First-principles data

SrPd₂Pb₂ (C2/m) by DFT-r2SCAN → mass density 9.25 g cm⁻³, E_coh 3.69 eV per atom, DOS(E_F) 0.41 per eV per atom
Ba₂Mn₂SbAs₃ (Imm2) by r²SCAN+rVV10 → mass density 5.75 g cm⁻³, formation energy ΔE_cp relative to the most competing phases 14 meV/atom, E_coh 3.89 eV per atom
CaHf(BO₃)₂ (R-3) by DFT-r2SCAN → mass density 4.97 g cm⁻³, formation energy ΔE_cp relative to the most competing phases -2 meV/atom, E_coh 6.98 eV per atom
CaAl₂Si₂ (P-3m1) by DFT-HSE06 → mass density 2.36 g cm⁻³, formation energy ΔE_cp relative to the most competing phases -91 meV/atom
ScTa₃C₄ (Pm-3m) by DFT-PBEsol → mass density 11.93 g cm⁻³, DOS(E_F) 0.27 per eV per atom
TiVSn (P-3m1) by DFT-r2SCAN → mass density 6.84 g cm⁻³, E_coh 4.47 eV per atom, DOS(E_F) 1.06 per eV per atom
Rb2IrO3 (P21/m) by DFT-r2SCAN → mass density 4.76 g cm⁻³, formation energy ΔE_cp relative to the most competing phases 66 meV/atom, E_coh 4.08 eV per atom
K₂ThO₃ (P6₃/mcm) by DFT-r2SCAN → mass density 5.16 g cm⁻³, formation energy ΔE_cp relative to the most competing phases 151 meV/atom, E_coh 5.34 eV per atom [measured: K2ThO3 (monoclinic, Li2TiO3 type, C2/c): density 5.4 g/cm³ (experimental density)]